First-principles data

| crystal | space group | case | functional | remark | result |
|---|---|---|---|---|---|
| Ag2AlSnS4 | I-4 | - | r2SCAN meta-GGA | - | average volume per atom 23.8 Å³/atom |
| Y6PTe3S2 | C2/m | - | r²SCAN+rVV10 | - | reflectance at a wavelength of 450 nm 23 %; reflectance at a wavelength of 550 nm 36 %; reflectance at a wavelength of 633 nm 39 %; reflectance at a wavelength of 650 nm 38 % |
| Eu2In6Cd | P-3m1 | - | DFT (PBEsol) | - | bulk modulus 49 GPa |
| AgIn2PSe2 | I-4m2 | - | r²SCAN + spin-orbit coupling | The undoped crystal's own electrons and holes change the coefficient by 10 μV/K or more up to 10¹⁹ per cm³ at 600 K and up to 10¹⁹ at 900 K, and the second set's often at heavier doping and lower temperature too. Those values, of which some even have their sign reversed, hang on the gap, and on giving electrons and holes the same relaxation time. r2SCAN usually makes a gap too narrow. HSE06 gives these bands a gap of 0.81 eV | S_a (undoped, 300 K) -446 μV K⁻¹; S_a (undoped, 600 K) -206 μV K⁻¹; S_a (undoped, 900 K) -131 μV K⁻¹; thermopower S (undoped, c direction, 300 K) -460 μV K⁻¹; thermopower S (undoped, c direction, 600 K) -240 μV K⁻¹; thermopower S (undoped, c direction, 900 K) -181 μV K⁻¹ |
| HfZrSe2Te2 | Cm | -1.5% biaxial strain in the (100) plane | rVV10 | - | DOS within ~0.2 eV of E_F 0.237 states/eV per atom; E_strain 4.010 meV atom⁻¹; average in-plane normal stress (+ tensile, − compressive) -1.509 GPa |
| a-Al0.68Sr0.32O1.34 | - | - | r²SCAN+rVV10 | a learned potential made the glass | mass density (ρ) 3.472 g cm⁻³; Young's modulus of elasticity 87.463 GPa; ⟨CN_cation⟩ 4.897; average bond length 2.119 Å; formation energy -3.253 eV per atom |
| CsMgAgS2 | Cmme | +1.5% biaxial strain in the (010) plane | HSE06 hybrid DFT | - | calculated direct gap E_g,dir 3.389 eV; E_strain 1.787 meV atom⁻¹; average in-plane normal stress (+ tensile, − compressive) 0.655 GPa |
| a-O0.7143Ta0.2857 | - | point defect Cl_O, mean over sites | HSE06 hybrid DFT | this method failed its lab check; a learned potential made the glass; the carrier often lies away from the defect | charge-state transition level (0/1−) referenced to the VBM 4.31 eV; charge-state transition level (0/1−) under the CBM 0.58 eV; charge-state transition level (1+/1−) referenced to the VBM 4.43 eV; charge-state transition level (1+/1−) under the CBM 0.46 eV |
| orthorhombic bismuth manganite | - | - | r2SCAN meta-GGA | - | Mn-site μ_spin magnitude (incl. SOC) 3.43 μ_B; total spin mag. moment incl. SO coupling 3.99 μB per formula unit |
| Cu2MgSiTe3S | Cm | - | HSE06 + spin-orbit coupling | - | Seebeck coefficient at zero doping and T = 900 K -180 μV K⁻¹ |
| V6CP2 | C2/m | - | r2SCAN meta-GGA | - | average volume per atom 11.9 Å³/atom |
| cubic GaAs(111)B/trigonal SrZn2P2(0001) stack | - | - | r²SCAN+rVV10 with HSE06 band edges | - | valence band step from SrZn2P2 to GaAs -0.149 eV; conduction band step from SrZn2P2 to GaAs -0.289 eV |
| E-phase TiNiSi | - | - | r2SCAN meta-GGA | - | one-dimensional rms displacement of Ti atoms at 0 K 0.040 Å; one-dimensional rms displacement of Ni atoms at 0 K 0.039 Å; one-dimensional rms displacement of Si atoms at 0 K 0.044 Å |
| CuSn4 | P4/nbm | (101) surface, 6.4 Å film | r²SCAN+SOC | - | surface energy γ 0.41 J m⁻² |
| ZrPdAl5 | P4/mmm | - | r2SCAN meta-GGA | - | ε″ (interband, 0.5 eV) 46; ε″ (interband, 0.75 eV) 27; ε″ (interband, 1 eV) 18; ε″ (interband, 1.25 eV) 18; ε″ (interband, 1.5 eV) 16; ε″ (interband, 2 eV) 19 |
| BiCuO2 | P63/mmc | - | r2SCAN meta-GGA | - | average volume per atom 17.3 Å³/atom |
| Ba6RhO | P-31m | - | r²SCAN+rVV10 | - | average volume per atom 46.2 Å³/atom |
| Cr2O3 (chromia) | R-3c | - | r²SCAN+U | - | net spin moment 0.00 μB per atom |
| NaSr2LaTi4O12 | P-42m | - | r2SCAN meta-GGA | - | ab-plane hole mass 3.1 m_0; hole effective mass along [001] 1.3 m_0 |
| hexagonal CaP(10-10) covered by tetragonal TaO2(100) | - | - | r²SCAN+rVV10 with HSE06 band edges | this method failed a lab check: a barrier's change between two metals on one substrate | electron Schottky barrier 0.103 eV; hole Schottky barrier 0.924 eV |
| CsTaOCl4 | C2 | - | r²SCAN+rVV10 shifted to the HSE06 gap | - | zero-frequency electronic refractive index 1.91; high-frequency dielectric constant 3.64; n(589 nm) 1.96; Δn(λ → ∞) 0.061; birefringence at 589 nm 0.073; V_d 22 |
| Zn2Mn2GaRhO8 | P43212 | - | r2SCAN meta-GGA | - | shear modulus 64 GPa; Young's modulus of elasticity 173 GPa |
| TiMoSi2 | Pmc21 | - | r2SCAN meta-GGA | - | heat of formation -0.51 eV per atom |
| YNiRhSn | F-43m | - | r2SCAN meta-GGA | - | reflectance at a wavelength of 450 nm 45 %; reflectance at a wavelength of 550 nm 49 %; reflectance at a wavelength of 633 nm 49 %; reflectance at a wavelength of 650 nm 49 % |
| BaRu2Sb2 | I4/mmm | - | HSE06 hybrid DFT | - | calculated E_g 0.00 eV |
| LaZrCo2 | P4/mmm | - | PBEsol+SOC | - | DOS within ~0.2 eV of E_F 0.997 states/eV per atom |
| Hf2TiIrO8 | Cmm2 | (100) surface, 10.0 Å film | DFT (PBEsol) | - | net spin moment 0.04 μB per atom |
| LaCoGe | P4/nmm | spins alternating (100) planes | r2SCAN meta-GGA | - | DOS within ~0.4 eV of E_F 0.726 states/eV per atom; largest atomic spin magnetic moment 1.457 μ_B |
| LiBa2Zn | R3m | - | rev-vdW-DF2 | - | calculated density 3.62 g cm⁻³; energy relative to the most stable decomposition products 52 meV atom⁻¹; density of states at the Fermi energy 0.93 per eV per atom |
| C9H13Cl2N3O4PtS | P-1 | - | r²SCAN+rVV10 | - | n(N 2p) per atom summed over filled states 3.1; occupied N 2p band center relative to the valence band maximum -6.55 eV; n(H 1s) per atom summed over filled states 0.6; occupied H 1s band center relative to the valence band maximum -6.45 eV; n(Pt 5d) per atom summed over filled states 8.6; occupied Pt 5d band center relative to the valence band maximum -2.26 eV |
| cubic CdTe(110)/orthorhombic MoO3(100) stack | - | - | r²SCAN+rVV10 with HSE06 band edges | - | valence band step from MoO3 to CdTe 3.00 eV; conduction band step from MoO3 to CdTe 1.09 eV |
| La2CuO4 | Cmce | (001) surface, ending in half a plane of O over O | r2SCAN meta-GGA | - | occupied surface-state level above the bulk VBM 0.13 eV; offset of the empty surface band minimum below the bulk CBM 0.32 eV; direction-averaged surface stress (tensile positive) 1.0 N/m |